First-principles data

BeCs₂F₄ (Fd-3m) was studied in DFT-PBE, where its volume of the conventional unit cell equals 1135 Å³ and its number of formula units Z equals 8.

Within rev-vdW-DF2, CoSCl (C2/m) is found to have a cell volume V (Z = 4) of 209.8 Å³.

Si₂GeO₆ (C2) was studied in MACE-MPA-0+D3(BJ) (machine-learned potential), where its volume of the conventional unit cell equals 233.7 Å³ and its number of formula units Z equals 2.

Within PET-MAD-S 1.6 (machine-learned potential), CdLiKS₂ (P3m1) is found to have a unit cell volume (Z = 1) of 116.3 Å³ and a volume per atom of 23.27 Å³.

WC-type NbN was studied in PET-OMAD-S (machine-learned potential), where its cell volume V (2 atoms) equals 21.34 Å³.

Co₂NbMoSi₄ (P-4m2) was studied in DFT-r2SCAN, where its volume of the unit cell equals 102.4 Å³ and its number of formula units Z equals 1.

Within DFT-HSE06, HgCs₂O₂ (I4/mmm) is found to have a volume of the unit cell of 290.1 Å³ and a number of formula units Z of 2.

Within DFT-r2SCAN, Co₂CaN₂ (Immm) is found to have a unit cell volume (Z = 2) of 121.7 Å³ and a volume per atom of 12.17 Å³.